DFT results

Compound  Space group  System  Functional  Result
CaMn2Si2  #139  -  r2SCAN  fractional change in magnetic moment per fractional change in volume 0.74; B 70.3 GPa
GdTmAg2O4  #164  -  r2SCAN  V/N 16.4 Å^3/atom
CaRu2B6  #71  -  r2SCAN  ε2 at 0.5 eV excluding the intraband (Drude) term 46; ε2 at 0.75 eV excluding the intraband (Drude) term 44; ε2 at 1 eV excluding the intraband (Drude) term 41; ε2 at 1.25 eV excluding the intraband (Drude) term 29; ε2 at 1.5 eV excluding the intraband (Drude) term 22; ε2 at 2 eV excluding the intraband (Drude) term 19
NaTlOsBr6  #163  -  r2SCAN+rVV10  E_f -0.69 eV per atom
monoclinic Mg4Zn7  -  -  r2SCAN  ratio of absorption cross-section to particle volume for a small sphere suspended in water at wavelengths of 400 to 700 nm 6.3 μm²/μm³; ratio of absorption cross-section to particle volume for a small sphere suspended in water at wavelengths of 700 to 1350 nm 2.0 μm²/μm³
AcCrOSe2  #12  -  r2SCAN  per-atom electron population of the occupied Cr(3d) states 4.5; centre of gravity of the occupied Cr 3d states with respect to the Fermi energy -2.55 eV; per-atom electron population of the occupied Ac(6d) states 1.3; centre of gravity of the occupied Ac 6d states with respect to the Fermi energy -3.71 eV; per-atom electron population of the occupied Ac(5f) states 0.4; centre of gravity of the occupied Ac 5f states with respect to the Fermi energy -3.24 eV
PuAl2  #65  -  optB86b-vdW  maximum atom-resolved spin moment 4.763 μB
KBaSbS4  P21/m  -  r2SCAN+rVV10  energy separation ΔE to the next valence band 0.14 eV
Rb3RuCl7  #127  99Ru Mössbauer parameters  r2SCAN+rVV10  isomer shift at Ru nuclei with respect to a metallic Ru absorber -0.37 mm/s; ruthenium nuclear quadrupole coupling e²Qq 1.73 mm/s; Vzz at the Ru nucleus 22.3 ×10²¹ V/m²; asymmetry parameter η of the Ru EFG tensor 0.04
MnFeGe  #189  -  r2SCAN  local magnetic moment on Mn 3.32 μB; local magnetic moment on Fe 2.14 μB
BaCaCuF6  #74  -  r2SCAN+U  energy above the ground-state hull 64 meV per atom; density 4.47 g/cc
Ag5Cu2  #139  -  EAM (force field)  bulk modulus B 111 GPa
MgCrPuO6  #14  -  r2SCAN  dNN(Cr–O) 1.72 Å; dNN(Pu–O) 1.88 Å; dNN(Mg–O) 1.99 Å
HfZnGe2  #129  -  r2SCAN  g(EF) 0.15 per eV per atom
ZrAs2 (zirconium diarsenide)  #62  -  r2SCAN  ε2 at 0.5 eV excluding the intraband (Drude) term 28; ε2 at 0.75 eV excluding the intraband (Drude) term 32; ε2 at 1 eV excluding the intraband (Drude) term 32; ε2 at 1.25 eV excluding the intraband (Drude) term 23; ε2 at 1.5 eV excluding the intraband (Drude) term 21; ε2 at 2 eV excluding the intraband (Drude) term 20
Sc8CTe3Se3  R-3m  -  r2SCAN  bulk modulus B 64 GPa